{"formula": "Rh2Ir3", "sg": "I4/mmm", "xc": "r2SCAN", "principal component of the electric field gradient at the rhodium site [×10²¹ V/m²]": -0.54, "EFG asymmetry (Rh)": 0.00}
{"formula": "CuMg2Se3", "sg": "P63/mcm", "xc": "r2SCAN", "real part ε1 of the complex permittivity for 633 nm light": 2.4, "imaginary dielectric function ε2(633 nm)": 1.0}